DFT results

| formula | space group | functional | result | lab value |
|---|---|---|---|---|
| CsAg$_2$CrCl$_8$ (cesium silver chromium chloride) | P-1, no. 2 | r²SCAN+U+rVV10 shifted to the HSE06 gap | refractive index at 589 nm (at 14° from b) 1.23; refractive index at 589 nm (at 20° from a) 1.85; refractive index at 589 nm (at 37° from c) 2.31 | - |
| KAgMnI$_4$ (potassium silver manganese iodide) | I-4, no. 82 | r²SCAN+U+rVV10 shifted to the HSE06 gap | refractive index at 589 nm (across c) 2.08; refractive index at 589 nm (along c) 1.94 | - |
| CeSCl | Pbca, no. 61 | r²SCAN+rVV10 shifted to the HSE06 gap | refractive index at 589 nm (along a) 2.17; refractive index at 589 nm (along b) 2.04; refractive index at 589 nm (along c) 2.15 | - |
| TlCaTeI | R3m, no. 160 | r²SCAN+rVV10 shifted to the HSE06 gap | refractive index at 589 nm (across c) 2.64; refractive index at 589 nm (along c) 2.70 | - |
| Hf$_2$ON$_2$ | Cc, no. 9 | r²SCAN shifted to the HSE06 gap | refractive index at 589 nm (at 60° from c) 2.52; refractive index at 589 nm (along b) 2.67; refractive index at 589 nm (at 27° from a) 2.68 | - |
| rutile hafnium(IV) oxide | - | r²SCAN shifted to the HSE06 gap | refractive index at 589 nm (across c) 2.01; refractive index at 589 nm (along c) 2.12 | HfO2 (phase not stated): refractive index = 1.95 (infrared), refractive index = 2.08 (at 600 nm, 298 K) |
| Cs$_2$Co(SO$_4$)$_2$·6H$_2$O | P2$_1$/c, no. 14 | r²SCAN+U shifted to the HSE06 gap | refractive index at 589 nm (at 34° from a) 1.53; refractive index at 589 nm (along b) 1.54; refractive index at 589 nm (at 17° from c) 1.54 | refractive index = 1.5106 (single crystal, at 656 nm, greatest principal value) |
| YAl7N8 | Cm | r²SCAN shifted to the HSE06 gap | refractive index at 589 nm (nearly perpendicular to the ab plane) 2.13; refractive index at 589 nm (along b) 2.13; refractive index at 589 nm (at 3° from a) 2.14 | - |
| Ti$_2$ON$_2$ | P1, no. 1 | r²SCAN shifted to the HSE06 gap | refractive index at 589 nm (at 25° from c) 3.29; refractive index at 589 nm (at 44° from a) 3.31; refractive index at 589 nm (at 33° from b) 3.35 | - |
| Li$_2$HgZnF$_6$ (lithium mercury zinc fluoride) | R3, no. 146 | r²SCAN shifted to the HSE06 gap | refractive index at 589 nm (across c) 1.60; refractive index at 589 nm (along c) 1.57 | - |
| Cs$_2$Li$_{14}$Pb$_3$O$_{14}$ (cesium lithium lead oxide) | Immm, no. 71 | r²SCAN shifted to the HSE06 gap | refractive index at 589 nm (along a) 1.97; refractive index at 589 nm (along b) 1.94; refractive index at 589 nm (along c) 1.93 | - |
| Cs2PuCl6 | P-3m1 | r²SCAN+rVV10 shifted to the HSE06 gap | refractive index at 589 nm (across c) 1.83; refractive index at 589 nm (along c) 1.78 | refractive index = 1.728 (at 589 nm, middle principal value) |
| K$_3$Cd$_2$Cl$_2$F$_5$ | I4/mmm, no. 139 | r²SCAN shifted to the HSE06 gap | refractive index at 589 nm (across c) 1.55; refractive index at 589 nm (along c) 1.59 | - |
| K2Hg3Sn2S8 | Aea2 | r²SCAN+rVV10 shifted to the HSE06 gap | refractive index at 589 nm (along a) 2.53; refractive index at 589 nm (along b) 2.54; refractive index at 589 nm (along c) 2.25 | - |
| KLaO$_2$ (potassium lanthanum oxide) | P6$_3$/mmc, no. 194 | r²SCAN shifted to the HSE06 gap | refractive index at 589 nm (across c) 1.90; refractive index at 589 nm (along c) 1.80 | - |
| Pb4Ti2Ta2O13 | Imm2 | r²SCAN shifted to the HSE06 gap | refractive index at 589 nm (along a) 2.61; refractive index at 589 nm (along b) 2.50; refractive index at 589 nm (along c) 2.53 | - |